Calculated properties

BInLi₂S₄ (Aem2, orthorhombic) by GGA-PBEsol -> energy relative to the I-4 order 31.42 meV/atom